First-principles data

Q: What does r2SCAN meta-GGA give for CoTiC (P-62m, no. 189) (remark: metallic, and in good metals electrons carry most of the heat)?
A: The B/G is 1.58, the longitudinal sound velocity is 8.60 km/s, the transverse speed of sound is 5.04 km/s, the average sound velocity is 5.59 km/s, the Θ_D is 784 K and the minimum phonon thermal conductivity is 2.3 W/(m K).

Task: estimate the r2SCAN meta-GGA result for Mo5SiP2 (Immm, no. 71).
Answer: interband contribution to ε_2 at 3 eV 24 and interband contribution to ε_2 at 5 eV 12

Task: estimate the r2SCAN+U result for CrFeMnO4 (P4122, no. 91).
Answer: manganese site moment 3.99 Bohr magnetons, iron site moment -3.96 Bohr magnetons and chromium site moment 2.50 Bohr magnetons

Q: What does r2SCAN with HSE06 band edges give for a vacancy on the lithium sublattice (V_Li) in Zn2Li3SbO6 (C2/m, no. 12) (at (0, 0, 0), Wyckoff 2a) (remark: further charges may be stable)?
A: The (0/-1) thermodynamic transition level above the valence band edge is 1.04 eV and the (0/-1) thermodynamic transition level below the conduction band edge is 3.51 eV.

Q: What does r2SCAN meta-GGA give for InZn6Ag (Pmm2, no. 25)?
A: The nearest-neighbour Zn–Zn distance is 2.59 angstrom, the nearest-neighbour bond length d(Ag–Zn) is 2.73 angstrom and the nearest-neighbour bond length d(Zn–In) is 2.77 angstrom.

Q: What does HSE06 with spin–orbit coupling give for Sn8Ba3Li4 (C2/m, no. 12)?
A: The intrinsic Seebeck coefficient along the least conductive principal axis at 300 K is -11 μV K⁻¹, the intrinsic Seebeck coefficient along the least conductive principal axis at 600 K is -4 μV K⁻¹ and the intrinsic Seebeck coefficient along the least conductive principal axis at 900 K is 12 μV K⁻¹.

Q: What does r2SCAN meta-GGA give for Mn5Si3-type Zr5Si3 (P63/mcm, no. 193) (remark: without LO-TO splitting)?
A: The top zone-centre optical mode is 367 cm-1.

Task: estimate the r2SCAN+rVV10 result for Mg2RbCl5 (Cmcm, no. 63).
Answer: E_hull 52 meV per atom, cohesive energy per atom 3.60 eV per atom and calculated density 2.69 g/cm³

Task: estimate the r2SCAN meta-GGA result for InRh6Mo (P4/mmm, no. 123).
Answer: V_zz(Mo) 0.37 ×10²¹ V/m², EFG asymmetry (Mo) 0.00, magnitude of the Mo quadrupole coupling constant 0.199 MHz, highest Mo NQR frequency 0.060 MHz, V_zz(In) 3.46 ×10²¹ V/m² and EFG asymmetry (In) 0.00

Q: What does r2SCAN meta-GGA give for Y4NiSeS2 (P2/m)?
A: The electronic density of states at the Fermi level N(E_F) is 0.53 per eV per atom.

Q: What does r2SCAN meta-GGA give for RuLuCa2O6 (P21/c, no. 14)?
A: The formation enthalpy is -2.74 eV per atom.

Task: estimate the GGA-PBEsol result for VRb2Cl3F (Immm, no. 71) (remark: not the ground state).
Answer: elastic-constant Debye temperature T_D 227.7 K

Task: estimate the r2SCAN meta-GGA result for AuPdSrBa (Amm2, no. 38).
Answer: elastic constant C11 58.0 GPa, elastic constant C12 31.7 GPa, elastic constant C13 30.1 GPa, elastic constant C22 57.4 GPa, elastic constant C23 23.7 GPa and elastic constant C33 55.8 GPa

Q: What does r2SCAN+rVV10 shifted to the HSE06 gap give for TiBa2S4 (Pnma, no. 62)?
A: The E_onset (direct absorption, α = 1/μm) is 3.21 eV, the calculated optical absorption onset relative to E_g is 0.25 eV, the E_onset (direct absorption, α = 10/μm) is 3.38 eV, the coefficient of direct absorption for 589 nm light is 0.00 per μm and the η_max of an ideal 0.5 μm thick solar cell (direct transitions only) is 2.7 %.

Q: What does r2SCAN+rVV10 give for a film of SrWO4(001) (I41/a) on Cu3VS4(100) (P-43m)?
A: The work of interfacial separation is 0.486 J m-2, the shortest distance across the interface is 2.03 angstrom and the interfacial dipole shift is -0.272 eV.

Task: estimate the SevenNet-0 (machine-learned potential) result for Ni5CoPtRu (P4/mmm, no. 123).
Answer: formation enthalpy 0.02 eV per atom

Q: What does LDA (VWN) give for URuAl5 (P4/mmm) (remark: not the ground state)?
A: The total magnetic moment per atom is 0.23 μB/atom.

Q: What does r2SCAN meta-GGA give for NaLa2C3O9F (P-6m2, no. 187)?
A: The powder SHG coefficient is 2.96 pm/V, the maximum SHG coefficient d for parallel pump and harmonic polarizations is 4.28 pm/V and the Miller coefficient is 0.382 pm/V.

Q: What does r2SCAN with spin–orbit coupling give for hole carriers in indium(III) fluoride (R-3c, no. 167) (remark: The holes are so heavy that they may hop rather than move in bands, which the calculation assumes)?
A: The Seebeck coefficient S at T = 600 K and doping concentration 1e+18 cm⁻³ is 899 μV K⁻¹, the Seebeck coefficient S at T = 600 K and doping concentration 1e+19 cm⁻³ is 700 μV K⁻¹, the Seebeck coefficient S at T = 600 K and doping concentration 1e+20 cm⁻³ is 502 μV K⁻¹ and the Seebeck coefficient S at T = 600 K and doping concentration 1e+21 cm⁻³ is 306 μV K⁻¹.

Q: What does r2SCAN+rVV10 give for the (11-1) surface of Cu2SiTe3 (Cc, no. 9) (terminated by 2 Cu over Te, from the bulk band edges)?
A: The valence band maximum below the vacuum level is 4.71 eV.

Q: What does a dielectric-dependent hybrid with spin–orbit coupling give for β-Al0.5Ga1.5O3/β-Al0.75Ga1.25O3 on β-Ga2O3(−201) (remark: this method failed a lab check: barrier for holes)?
A: The valence band step from the second layer to the first layer is 0.087 eV.

Task: estimate the Boltzmann equation in r2SCAN result for Ti4SrO9 (P4/n, no. 85) (remark: relaxed again to a c axis 7% shorter than its try's).
Answer: relative coherence contribution to the lattice thermal conductivity at 300 K (BTE, r2SCAN) 6.96 %, κ_L,max/κ_L,min at 300 K (r2SCAN, BTE) 2.26, κ_lat along the lowest-conductivity axis (T = 300 K, r²SCAN) 3.49 W/(m K), mean relative phonon linewidth at 300 K (BTE, r2SCAN) 1.40 % and mean κ_lat at T = 300 K obtained by solving the phonon Boltzmann equation with r2SCAN force constants 6.44 W/(m K)

Q: What does r2SCAN+U+rVV10 give for ordered Ba0.5Ca0.5MnCl4 (P-3, no. 147)?
A: The in-plane (ab) electron effective mass is 1.4 m0.

Task: estimate the r2SCAN meta-GGA result for Cu2MgCa (R-3m, no. 166).
Answer: Ca 3d PDOS at E_F (states/eV/Ca atom) 0.46 and Cu 3d PDOS at E_F (states/eV/Cu atom) 0.056